Computed values

Co₂Rh₇ (P3̄1m, trigonal) / DFT-r2SCAN / shortest Co–Rh bond length: 2.62 angstrom / shortest Rh–Rh bond length: 2.62 angstrom